Simulation summary

HgGa4Sb4Te(11-20) surface (R3m, No. 160) | the study of adsorption in HSE06+D4 (starting from r²SCAN's structures) | ΔE_ads of O (HSE06-D4): 0.80 eV | ΔE_ads of S (HSE06-D4): -0.40 eV | E_ads(O) − E_ads(S) (HSE06+D4): 1.206 eV
Cu3SbTe4(112) surface (I-42m, No. 121) | the study of adsorption in HSE06+D4 (starting from r²SCAN+rVV10's structures) (remark: on one of two sides that nearly tie) | ΔE_ads of O (HSE06-D4): 2.18 eV | ΔE_ads of S (HSE06-D4): 0.72 eV | E_ads(O) − E_ads(S) (HSE06+D4): 1.467 eV